Simulation summary

## YAuS2 (R-3m)
PBEsol results
cell volume (hexagonal axes): 311.6 Å³
number of atoms in the cell: 12

## CoMn3O8 (R-3m)
r2SCAN+U+rVV10 results
cell volume (hexagonal axes): 371.9 Å³
number of atoms in the cell: 36
volume per atom: 10.33 Å³

## Ta2MoCo9 (R3m)
SevenNet-l3i5 (machine-learned potential) results
cell volume (hexagonal axes, 36 atoms): 427.8 Å³

## Ga2NAs (P3m1)
revPBE results
cell volume (Z = 1): 70.73 Å³

## InBiO2 (P4mm)
PBE+D4+U results
cell volume: 72.13 Å³
number of formula units Z: 1

## Zr5GaSn3 (P63/mcm)
r2SCAN results
cell volume: 385.9 Å³
number of atoms in the cell: 18

## Nb8Fe7IrSb8 (R3m)
r2SCAN results
cell volume (hexagonal axes): 1298 Å³
number of atoms in the cell: 72

## Ba4NiPt (P2/m)
PBEsol results
cell volume: 246.7 Å³
number of formula units Z: 1

## K3FeAs2O8 (C2/c)
PBE+U results
cell volume: 851.2 Å³
number of formula units Z: 4

## NbCoB (I4/mmm)
r2SCAN results
cell volume: 133.2 Å³
number of formula units Z: 4

## LiPd2FeO4 (C2/m)
PBEsol results
cell volume (Z = 2): 162.0 Å³
volume per atom: 10.12 Å³

## FeF3 (Pnma)
r2SCAN+U results
cell volume (16 atoms): 209.8 Å³
volume per atom: 13.11 Å³